Computed values

r2SCAN shifted to the HSE06 gap with spin–orbit coupling run on Na2PbHfTe4 (P2/m) finished: refractive index n (λ → ∞) = 3.27, ε_inf = 10.7, index of refraction n for 589 nm light = 4.32, Δn (long-wavelength limit) = 0.608, birefringence at a wavelength of 589 nm = 2.236, direct absorption edge (α = 1 μm⁻¹) = 0.98 eV
r2SCAN+U+rVV10 shifted to the HSE06 gap run on C4H20Cl4CoN2O4 (P-1, No. 2) finished: refractive index n (λ → ∞) = 1.61, ε_inf = 2.60, index of refraction n for 589 nm light = 1.63, Δn (long-wavelength limit) = 0.047, birefringence at a wavelength of 589 nm = 0.048, Abbe number Vd = 57
r2SCAN+U shifted to the HSE06 gap run on NiV(BO3)2 (P-1, No. 2) finished: refractive index n (λ → ∞) = 2.11, ε_inf = 4.43, index of refraction n for 589 nm light = 2.20, Δn (long-wavelength limit) = 0.105, birefringence at a wavelength of 589 nm = 0.112, Abbe number Vd = 13
r2SCAN shifted to the HSE06 gap run on Sr2BiCu3O6 (P4/mmm, No. 123) finished: refractive index n (λ → ∞) = 2.32, ε_inf = 5.38, index of refraction n for 589 nm light = 2.50, Δn (long-wavelength limit) = 0.292, birefringence at a wavelength of 589 nm = 0.434, direct absorption edge (α = 1 μm⁻¹) = 2.59 eV
r2SCAN+U shifted to the HSE06 gap run on NiMn2SnO6 (P1, No. 1) finished: refractive index n (λ → ∞) = 2.37, ε_inf = 5.60, index of refraction n for 589 nm light = 2.64, Δn (long-wavelength limit) = 0.207, birefringence at a wavelength of 589 nm = 0.611, direct absorption edge (α = 1 μm⁻¹) = 1.82 eV
r2SCAN+rVV10 shifted to the HSE06 gap run on C12H14N6Ni (P-1) finished: refractive index n (λ → ∞) = 1.72, ε_inf = 2.97, index of refraction n for 589 nm light = 1.76, Δn (long-wavelength limit) = 0.286, birefringence at a wavelength of 589 nm = 0.307, Abbe number Vd = 31
r2SCAN+rVV10 shifted to the HSE06 gap run on Sc2S2IBr (Pmm2, No. 25) finished: refractive index n (λ → ∞) = 2.34, ε_inf = 5.46, index of refraction n for 589 nm light = 2.51, Δn (long-wavelength limit) = 0.139, birefringence at a wavelength of 589 nm = 0.203, direct absorption edge (α = 1 μm⁻¹) = 2.86 eV
r2SCAN+rVV10 shifted to the HSE06 gap run on C22H24N6O12Zn2 (P-1, No. 2) finished: refractive index n (λ → ∞) = 1.72, ε_inf = 2.96, index of refraction n for 589 nm light = 1.75, Δn (long-wavelength limit) = 0.309, birefringence at a wavelength of 589 nm = 0.341, Abbe number Vd = 30
r2SCAN+rVV10 shifted to the HSE06 gap run on Ga2CrS4 (P-1, No. 2) finished: refractive index n (λ → ∞) = 2.96, ε_inf = 8.76, index of refraction n for 589 nm light = 2.35, Δn (long-wavelength limit) = 0.844, birefringence at a wavelength of 589 nm = 0.289, direct absorption edge (α = 1 μm⁻¹) = 0.90 eV
r2SCAN+rVV10 shifted to the HSE06 gap run on C16H16ClN3O4 (P-1) finished: refractive index n (λ → ∞) = 1.71, ε_inf = 2.93, index of refraction n for 589 nm light = 1.74, Δn (long-wavelength limit) = 0.163, birefringence at a wavelength of 589 nm = 0.177, Abbe number Vd = 30
r2SCAN+rVV10 shifted to the HSE06 gap run on C9H4Cl3IO (P-1, No. 2) finished: refractive index n (λ → ∞) = 1.85, ε_inf = 3.41, index of refraction n for 589 nm light = 1.90, Δn (long-wavelength limit) = 0.305, birefringence at a wavelength of 589 nm = 0.340, Abbe number Vd = 23
r2SCAN shifted to the HSE06 gap with spin–orbit coupling run on RbAu3S2 (P-3m1) finished: refractive index n (λ → ∞) = 2.54, ε_inf = 6.47, index of refraction n for 589 nm light = 2.85, Δn (long-wavelength limit) = 0.287, birefringence at a wavelength of 589 nm = 0.490, direct absorption edge (α = 1 μm⁻¹) = 2.44 eV